Computed values

| Compound | Symmetry | Case | Theory | Lowest zone-center optical phonon frequency (negative if imaginary) [1/cm] |
|---|---|---|---|---|
| Pb4SSe2Te | R3m, no. 160 | under an applied pressure of 6 GPa | LDA | 49.47 |